First-principles data

Calculations on Nb3Mo2Ru (Cmmm) with r2SCAN yield an E above hull of 3 meV per atom, a cohesion energy of 6.38 eV atom⁻¹, a DOS(E<sub>F</sub>) of 0.57 per eV per atom, a band-structure Sommerfeld coefficient γ<sub>band</sub> of 8.10 mJ/(mol K²) and a calculated density of 9.66 g/cc.
With r2SCAN, we obtain for cubic ScZrFeCu (F-43m, no. 216) an E above hull of 143 meV per atom, a cohesion energy of 4.64 eV atom⁻¹, a DOS(E<sub>F</sub>) of 0.88 per eV per atom, a band-structure Sommerfeld coefficient γ<sub>band</sub> of 8.28 mJ/(mol K²) and a calculated density of 6.39 g/cc.
Calculations on monoclinic Sc<sub>2</sub>PtGe<sub>2</sub> (C2/m, no. 12) with r2SCAN yield an E above hull of 31 meV per atom, a cohesion energy of 5.32 eV atom⁻¹, a DOS(E<sub>F</sub>) of 0.64 per eV per atom, a band-structure Sommerfeld coefficient γ<sub>band</sub> of 7.55 mJ/(mol K²), a calculated density of 7.83 g/cc and a DFT+SOC formation energy of -1.011 eV atom⁻¹.
Calculations on cubic V<sub>6</sub>PtAs (Pm-3, no. 200) with r2SCAN yield an E above hull of 46 meV per atom, a cohesion energy of 5.04 eV atom⁻¹, a DOS(E<sub>F</sub>) of 1.10 per eV per atom, a band-structure Sommerfeld coefficient γ<sub>band</sub> of 20.80 mJ/(mol K²), a calculated density of 8.84 g/cc and a DFT+SOC formation energy of -0.470 eV atom⁻¹.
With r2SCAN, we obtain for monoclinic La<sub>2</sub>PtCu (P2<sub>1</sub>/m, no. 11) an E above hull of 10 meV per atom, a cohesion energy of 5.09 eV atom⁻¹, a DOS(E<sub>F</sub>) of 0.94 per eV per atom, a band-structure Sommerfeld coefficient γ<sub>band</sub> of 8.84 mJ/(mol K²), a calculated density of 8.82 g/cc and a DFT+SOC formation energy of -0.718 eV atom⁻¹.
With r2SCAN, we obtain for hexagonal Mg<sub>4</sub>NiCu (P6<sub>2</sub>22, no. 180) an E above hull of 0.0 meV per atom, a cohesion energy of 2.68 eV atom⁻¹, a DOS(E<sub>F</sub>) of 0.38 per eV per atom, a band-structure Sommerfeld coefficient γ<sub>band</sub> of 5.40 mJ/(mol K²) and a calculated density of 3.53 g/cc.
Calculations on SmNiAs (P-6m2) with r2SCAN yield an E above hull of 45 meV per atom, a DOS(E<sub>F</sub>) of 0.55 per eV per atom, a band-structure Sommerfeld coefficient γ<sub>band</sub> of 3.93 mJ/(mol K²) and a calculated density of 8.26 g/cc.
Calculations on tetragonal Mn<sub>2</sub>AgAu<sub>9</sub> (P4/mmm, no. 123) with r2SCAN yield an E above hull of 26 meV per atom, a cohesion energy of 3.50 eV atom⁻¹, a DOS(E<sub>F</sub>) of 0.35 per eV per atom, a band-structure Sommerfeld coefficient γ<sub>band</sub> of 10.0 mJ/(mol K²), a calculated density of 16.03 g/cc and a DFT+SOC formation energy of -0.161 eV atom⁻¹.
Calculations on trigonal Yb<sub>2</sub>O<sub>2</sub>Se (ytterbium oxyselenide) (P-3m1, no. 164) with r2SCAN yield an E above hull of 0.0 meV per atom, a cohesion energy of 5.44 eV atom⁻¹, a DOS(E<sub>F</sub>) of 0.94 per eV per atom, a band-structure Sommerfeld coefficient γ<sub>band</sub> of 11.05 mJ/(mol K²), a calculated density of 9.13 g/cc and a DFT+SOC formation energy of -3.037 eV atom⁻¹.
Calculations on monoclinic Sc<sub>6</sub>As<sub>2</sub>Te<sub>3</sub>S (C2/m, no. 12) with r2SCAN yield an E above hull of 46 meV per atom, a cohesion energy of 4.88 eV atom⁻¹, a DOS(E<sub>F</sub>) of 0.44 per eV per atom, a band-structure Sommerfeld coefficient γ<sub>band</sub> of 12.5 mJ/(mol K²), a calculated density of 5.16 g/cc and a DFT+SOC formation energy of -1.567 eV atom⁻¹.
Calculations on orthorhombic Ba<sub>4</sub>PdGa<sub>3</sub> (Pmm2, no. 25) with r2SCAN yield an E above hull of 37 meV per atom, a cohesion energy of 3.08 eV atom⁻¹, a DOS(E<sub>F</sub>) of 0.96 per eV per atom, a band-structure Sommerfeld coefficient γ<sub>band</sub> of 18.16 mJ/(mol K²) and a calculated density of 5.28 g/cc.
Calculations on tetragonal Pd<sub>4</sub>Cu<sub>4</sub>Au (I4/mmm, no. 139) with r2SCAN yield an E above hull of 51 meV per atom, a cohesion energy of 4.02 eV atom⁻¹, a DOS(E<sub>F</sub>) of 0.50 per eV per atom, a band-structure Sommerfeld coefficient γ<sub>band</sub> of 10.53 mJ/(mol K²), a calculated density of 11.73 g/cc and a DFT+SOC formation energy of -0.086 eV atom⁻¹.
With r2SCAN+rVV10, we obtain for trigonal NbV<sub>2</sub>Se<sub>2</sub>S<sub>4</sub> (P3m1, no. 156) an E above hull of 115 meV per atom, a cohesion energy of 4.80 eV atom⁻¹, a DOS(E<sub>F</sub>) of 0.18 per eV per atom, a band-structure Sommerfeld coefficient γ<sub>band</sub> of 3.69 mJ/(mol K²) and a calculated density of 4.47 g/cc.
Calculations on WNi6Rh (I4/mmm) with r2SCAN yield an E above hull of 79 meV per atom, a cohesion energy of 5.16 eV atom⁻¹, a DOS(E<sub>F</sub>) of 1.01 per eV per atom, a band-structure Sommerfeld coefficient γ<sub>band</sub> of 19.12 mJ/(mol K²), a calculated density of 11.48 g/cc and a DFT+SOC formation energy of 0.005 eV atom⁻¹.
Calculations on hexagonal Ba<sub>2</sub>In<sub>6</sub>Ga<sub>3</sub> (P-62m, no. 189) with r2SCAN yield an E above hull of 64 meV per atom, a cohesion energy of 2.86 eV atom⁻¹, a DOS(E<sub>F</sub>) of 0.41 per eV per atom, a band-structure Sommerfeld coefficient γ<sub>band</sub> of 10.6 mJ/(mol K²) and a calculated density of 6.38 g/cc.
Calculations on SrCa8Ag6 (R-3) with r2SCAN yield an E above hull of 83 meV per atom, a cohesion energy of 2.56 eV atom⁻¹, a DOS(E<sub>F</sub>) of 0.88 per eV per atom, a band-structure Sommerfeld coefficient γ<sub>band</sub> of 30.9 mJ/(mol K²) and a calculated density of 3.84 g/cc.
With r2SCAN, we obtain for monoclinic Ca<sub>2</sub>RuSi<sub>2</sub> (C2/m, no. 12) an E above hull of 56 meV per atom, a cohesion energy of 4.58 eV atom⁻¹, a DOS(E<sub>F</sub>) of 0.46 per eV per atom, a band-structure Sommerfeld coefficient γ<sub>band</sub> of 5.45 mJ/(mol K²) and a calculated density of 3.80 g/cc.
With r2SCAN, we obtain for orthorhombic CaIn<sub>3</sub>Sn (Cmcm, no. 63) an E above hull of 52 meV per atom, a cohesion energy of 2.81 eV atom⁻¹, a DOS(E<sub>F</sub>) of 0.36 per eV per atom, a band-structure Sommerfeld coefficient γ<sub>band</sub> of 4.30 mJ/(mol K²), a calculated density of 6.15 g/cc and a DFT+SOC formation energy of -0.306 eV atom⁻¹.
Calculations on Ni31Si12 (P321) with r2SCAN yield an E above hull of 2 meV per atom, a cohesion energy of 5.12 eV atom⁻¹, a DOS(E<sub>F</sub>) of 0.57 per eV per atom, a band-structure Sommerfeld coefficient γ<sub>band</sub> of 57.6 mJ/(mol K²) and a calculated density of 7.82 g/cc. As measured, it has a density of 7.58 g/cm³ (γ, Ni31Si12 type).
With r2SCAN+U, we obtain for Mn2IrO6 (Pnnm) an E above hull of 74 meV per atom, a DOS(E<sub>F</sub>) of 0.04 per eV per atom, a band-structure Sommerfeld coefficient γ<sub>band</sub> of 0.90 mJ/(mol K²), a calculated density of 7.18 g/cc and a DFT+SOC formation energy of -1.506 eV atom⁻¹.
Calculations on monoclinic Hg<sub>2</sub>SiF<sub>5</sub> (Cm, no. 8) with r2SCAN+rVV10 yield an E above hull of 44 meV per atom, a cohesion energy of 3.81 eV atom⁻¹, a DOS(E<sub>F</sub>) of 0.05 per eV per atom, a band-structure Sommerfeld coefficient γ<sub>band</sub> of 0.88 mJ/(mol K²), a calculated density of 6.27 g/cc and a DFT+SOC formation energy of -2.458 eV atom⁻¹.
Calculations on hexagonal Pu<sub>3</sub>Cl<sub>3</sub>F<sub>5</sub> (P-62m, no. 189) with r2SCAN+U yield an E above hull of 98 meV per atom, a DOS(E<sub>F</sub>) of 0.86 per eV per atom, a band-structure Sommerfeld coefficient γ<sub>band</sub> of 22.2 mJ/(mol K²), a calculated density of 5.98 g/cc and a N(E<sub>F</sub>) including spin-orbit coupling of 0.85 per eV per atom.
Calculations on orthorhombic Y<sub>2</sub>FeNi<sub>9</sub> (Cmmm, no. 65) with r2SCAN yield an E above hull of 4 meV per atom, a cohesion energy of 4.85 eV atom⁻¹, a DOS(E<sub>F</sub>) of 0.68 per eV per atom, a band-structure Sommerfeld coefficient γ<sub>band</sub> of 19.3 mJ/(mol K²) and a calculated density of 7.85 g/cc.
With r2SCAN, we obtain for orthorhombic Sr<sub>3</sub>Ni<sub>2</sub>Cu<sub>4</sub>P<sub>6</sub> (Immm, no. 71) an E above hull of 41 meV per atom, a cohesion energy of 4.08 eV atom⁻¹, a DOS(E<sub>F</sub>) of 0.37 per eV per atom, a band-structure Sommerfeld coefficient γ<sub>band</sub> of 13.1 mJ/(mol K²) and a calculated density of 5.42 g/cc.